monoclinic Li4CuAlS4 (space group P2_1, #4)
functional: PBE
net moment: 0.00 μB per atom

tetragonal RbPbGaO4 (space group I-4, #82)
functional: HSE06
net moment: 0.00 μB per atom